- Sr6Cu3P5 (space group P42mc): r2SCAN + spin-orbit coupling bandgap (r2SCAN, SOC included) 1.27 eV
- triclinic InPO4·H2O (space group P-1, no. 2): r2SCAN+rVV10 density 4.17 g/cc, energy relative to competing phases -8 meV atom⁻¹, crystal binding energy relative to isolated atoms 4.70 eV/atom [expt.: density = 4.088 g/cm³ (triclinic, calculated from X-ray cell)]
- monoclinic HfO2 (space group P2_1/c, no. 14), Nb-Ba pair (Nb_Hf–Ba_Hf): DFT (r2SCAN) (remark: the host may rearrange around Ba_Hf–Nb_Hf(+2); a lower state of Ba_Hf–Nb_Hf(+2) may be missing; the host may rearrange around Ba_Hf(+1); a lower state of Ba_Hf(+1) may be missing) E_bind (energy released on pairing) for Ba_Hf¹⁺ + Nb_Hf¹⁺ → (Ba_Hf-Nb_Hf)²⁺ 0.13 eV
- monoclinic ScTl2SbTe4 (space group P2/m, no. 10): r2SCAN+rVV10 Sb quadrupolar coupling magnitude 36.7 MHz, Sb NQR frequency ν_NQR (highest line) 10.2 MHz
- orthorhombic Fe2YAsP (space group Fmm2, no. 42): hybrid DFT (HSE06) density of states within about 0.4 eV of the Fermi energy 0.268 states/eV per atom
- rhombohedral Zn3CdS3Se (space group R3m, no. 160): DFT (PBEsol) softest optical mode frequency at q = 0 (negative if unstable) 41.40 1/cm
- cubic Rb2PoBr6 (space group Fm-3m, no. 225), (111) face, 6.2 Å slab: hybrid DFT (HSE06) γ_surf 0.04 J m-2
- monoclinic GaNaSeS (space group Cc, no. 9): r2SCAN+rVV10 average electron effective mass 0.28 m0
- cubic CuFe3O (space group Pm-3m, no. 221): DFT (PBEsol) E_f -0.18 eV/atom
- monoclinic In3O4 (space group C2/m, no. 12): DFT (r2SCAN) density 5.52 g/cc, energy relative to competing phases 135 meV atom⁻¹, crystal binding energy relative to isolated atoms 4.28 eV/atom
- monoclinic Sn4Au2Pd (space group C2/m, no. 12), (110) face, 11.7 Å slab: BEEF-vdW density of states within about 0.2 eV of the Fermi energy 0.427 states/eV per atom
- monoclinic Au4HfLi (space group C2/m, no. 12): anisotropic Eliashberg theory in r2SCAN Tc within anisotropic Migdal-Eliashberg theory at the r2SCAN level 0.0 K
- monoclinic CoCuAg2O4 (space group P2/m, no. 10): r2SCAN+U energy above the convex hull 13 meV atom⁻¹, density 7.40 g/cc
- orthorhombic Ge4Se9 (space group Pca2_1, no. 29), N incorporated on the Se sublattice, site at 0.18 0.54 0.81, multiplicity 4, Wyckoff letter a: r2SCAN+rVV10 with HSE06 band edges (remark: further charges may be stable) (1-/1+) charge transition level above the VBM 0.62 eV, (1-/1+) charge transition level below the CBM 1.66 eV
- monoclinic RhSbO4 (space group P2_1/c, no. 14): hybrid DFT (HSE06) mean atomic volume 11.0 Å³ per atom
- rhombohedral Ga2Co15Pr2 (space group R-3m, no. 166): DFT (r2SCAN) ρλ product along the least favorable axis 19.1 ×10⁻¹⁶ Ω m², spin polarization of the current 58 %
- tetragonal Al8Pd4Ba (space group I4/mmm, no. 139): DFT (r2SCAN) modulus of elasticity in shear 67.1 GPa, tensile modulus 168 GPa, Poisson ratio 0.25, density 5.86 g/cc, K 112 GPa, universal anisotropy factor AU 0.24
- Cu2NiF6 (space group C2/m): r2SCAN+U shifted to the HSE06 gap threshold energy for direct absorption of 1 per micrometer 4.32 eV, calculated excess of the optical onset over the energy gap 0.38 eV, threshold energy for direct absorption of 10 per micrometer 6.55 eV, direct contribution to the absorption coefficient at 589 nm 0.00 per μm, ideal PCE at 0.5 μm absorber thickness (direct transitions only) 0.0 %
- orthorhombic In2BaSe2S2 (space group Cccm, no. 66): r2SCAN+rVV10 electron DOS mass mde 0.30 m0, conduction-band effective DOS at 300 K 4.2e+18 cm^-3, ΔE to next CB 0.68 eV, mh* 0.97 m0, m*_DOS,h 1.6 m0, effective density of states in the valence band at 300 K 4.9e+19 cm^-3
- Y8CN3 (space group R-3m), (10-17) surface: DFT (r2SCAN) γ_surf 1.25 J m-2
- monoclinic Ga2AlLa3Sr3Si3 (space group C2, no. 5): DFT (r2SCAN) average of the 7 shortest interatomic distances from the Sr site 3.315 Å
- monoclinic K2TlCsI4 (space group P2/m, no. 10): hybrid DFT (HSE06) softest optical mode frequency at q = 0 (negative if unstable) 23.16 1/cm
- tetragonal Ga4In3MgSr2 (space group P-4m2, no. 115): DFT (r2SCAN) ρλ product along the least favorable axis 63.9 ×10⁻¹⁶ Ω m²
- orthorhombic NO3Br (space group P2_12_12_1, no. 19): r2SCAN+rVV10 maximum phonon frequency 1620 1/cm, frequency of the uppermost LO branch as q → 0 1608 1/cm, first moment of the normalized phonon density of states 493 1/cm, Debye temperature from the mean lattice vibrational frequency 946 K, widest phononic band gap 284 1/cm, ZPVE 91.7 meV atom⁻¹
- tetragonal AlCuAu2 (space group P4/mmm, no. 123): hybrid DFT (HSE06) density of states within about 0.2 eV of the Fermi energy 0.204 states/eV per atom, avg. Fermi velocity vF 13.79 10⁵ m/s
- orthorhombic IrRuY2Ge2 (space group Pmc2_1, no. 26): DFT (r2SCAN) interband part of Im ε(ω) at a photon energy of 0.5 eV 43, interband part of Im ε(ω) at a photon energy of 0.75 eV 29, interband part of Im ε(ω) at a photon energy of 1 eV 23, interband part of Im ε(ω) at a photon energy of 1.25 eV 24, interband part of Im ε(ω) at a photon energy of 1.5 eV 22, interband part of Im ε(ω) at a photon energy of 2 eV 15
- trigonal Ti2MnSe6 (space group P-31m, no. 162): r2SCAN+rVV10 bulk elastic modulus 34 GPa
- triclinic NaP15 (space group P-1, no. 2): r2SCAN+rVV10 second-order elastic constant C24 8.8 GPa, second-order elastic constant C25 -2.8 GPa, second-order elastic constant C26 45.0 GPa, second-order elastic constant C34 -1.7 GPa, second-order elastic constant C35 1.8 GPa, second-order elastic constant C36 0.8 GPa
- tetragonal Sn8Au2PdNi (space group I4/mmm, no. 139): PBEsol+DMFT calculated electronic band gap 0.00 eV
- K2SrP2O7 (space group P21/c): hybrid DFT (HSE06) calculated Eg^dir 6.70 eV, calculated band gap with SOC 6.70 eV
- orthorhombic AgLaSrTe2Se (space group Cmcm, no. 63): hybrid DFT (HSE06) calculated Eg^dir 1.96 eV, calculated band gap with SOC 1.43 eV, calculated lowest direct energy gap with spin–orbit effects 1.80 eV
- Rb3UF8 (space group I4/mmm): r2SCAN+U energy separation to the next valence band of the same spin 2.08 eV, depth of the opposite-spin valence-band top below the VBM 2.10 eV